Within PET-OMAD-S (machine-learned potential), Rb2KCu3P2 (#166) is found to have a unit cell volume (hexagonal axes) of 585.6 Å³ and a number of formula units Z of 3.
CuIn (#194) was studied in WC, where its cell volume V equals 74.20 Å³ and its number of formula units Z equals 2.
Ru3CoNi2 (#8) was studied in PBEsol, where its volume of the unit cell equals 142.3 Å³, its number of atoms in the cell equals 12 and its volume per atom equals 11.86 Å³.
Within PBEsol, Ca3MgIn16 (#6) is found to have a volume of the unit cell of 521.0 Å³, a number of formula units Z of 1 and a volume per atom of 26.05 Å³.
Cs2TaCl6 (P-3m1) was studied in MS-PBEl, where its cell volume V (9 atoms) equals 317.9 Å³.
Within PET-OMat-S (machine-learned potential), WCu (#221) is found to have a cell volume V of 27.90 Å³ and a number of formula units Z of 1.
ZrPtSi (#62) was studied in r2SCAN, where its unit cell volume equals 196.2 Å³, its number of formula units Z equals 4 and its volume per atom equals 16.35 Å³.
GeCl2F3I (Cmce) was studied in HSE06+D3 (remark: doubtful: it relaxed to a cell whose proportions differ from the given one's by over 8%), where its volume of the unit cell equals 1385 Å³ and its number of atoms in the cell equals 56.
Within PBEsol, K4Li3Be3(BF4)F12 (#218) is found to have a unit-cell volume (Z = 2) of 811.6 Å³.
Tb8CrTe13Cl (#36) was studied in r2SCAN+rVV10, where its unit cell volume equals 2611 Å³ and its number of formula units Z equals 4.
Within PBEsol, Bi-I is found to have a unit cell volume (hexagonal axes, 6 atoms) of 206.5 Å³.
Co6LiZnGa4 (#139) was studied in HSE06, where its unit cell volume (24 atoms) equals 272.0 Å³.
Within PET-OMat-S (machine-learned potential), Sc2CoSiP4 (P-6m2) is found to have a cell volume V (8 atoms) of 162.7 Å³ and a volume per atom of 20.34 Å³.
In2B5P3As4 (#160) was studied in HSE06 (remark: doubtful: this method may have relaxed the cell to another structure than the given one), where its unit cell volume (hexagonal axes) equals 694.7 Å³, its number of formula units Z equals 3 and its volume per atom equals 16.54 Å³.
Within r2SCAN+rVV10, LaNiBH (#129) is found to have a volume of the conventional unit cell (Z = 2) of 108.6 Å³.
Within r2SCAN, VW2O6 (#136) is found to have a cell volume V (18 atoms) of 193.9 Å³ and a volume per atom of 10.77 Å³.
antiperovskite Ni3InN was studied in PBEsol, where its unit-cell volume (5 atoms) equals 55.72 Å³.
CsPbF3 (Amm2) was studied in PBE, where its unit cell volume equals 463.5 Å³, its number of formula units Z equals 4 and its volume per atom equals 23.17 Å³.
Within LDA, cubic TaC is found to have a volume of the unit cell of 85.98 Å³ and a number of atoms in the cell of 8.
MnFe3B4 (#7) was studied in MACE-MPA-0 (machine-learned potential), where its volume of the unit cell (16 atoms) equals 123.9 Å³.
Within r2SCAN, TiAl3 (#47) is found to have a unit cell volume (4 atoms) of 63.99 Å³.
Within MACE-MPA-0 (machine-learned potential), AuSnBi (#146) is found to have a cell volume (hexagonal axes) of 749.1 Å³, a number of atoms in the cell of 27 and a volume per atom of 27.74 Å³.
Within PBE, WC-type ZrS is found to have a unit-cell volume (Z = 1) of 35.76 Å³.
Within r2SCAN, CoNiSnSb (#156) is found to have a cell volume V (4 atoms) of 67.12 Å³.
Within PBE, ordered InSb0.25As0.75 (#65) is found to have a volume of the conventional unit cell (16 atoms) of 401.8 Å³.
CsInS2 (#15) was studied in r2SCAN, where its conventional cell volume equals 565.7 Å³ and its number of atoms in the cell equals 16.
BaVSi2O6 (#87) was studied in r2SCAN+U, where its unit cell volume (Z = 4) equals 575.2 Å³ and its volume per atom equals 14.38 Å³.
Within PET-OMat-S (machine-learned potential), CaCoSb2 (P4/nmm) is found to have a unit-cell volume of 190.0 Å³, a number of atoms in the cell of 8 and a volume per atom of 23.75 Å³.
In5GaN6 (P3m1) was studied in PET-OMat-S (machine-learned potential), where its unit cell volume equals 184.6 Å³ and its number of formula units Z equals 1.
Within r2SCAN+rVV10, BaSrZrSnO6 (#216) is found to have a volume of the conventional unit cell (40 atoms) of 560.9 Å³.
NbRh2 (#227) was studied in LDA, where its unit-cell volume (Z = 8) equals 358.9 Å³ and its volume per atom equals 14.95 Å³.
Within r2SCAN, VNi3 (Pmmn) is found to have a unit cell volume (8 atoms) of 86.88 Å³ and a volume per atom of 10.86 Å³.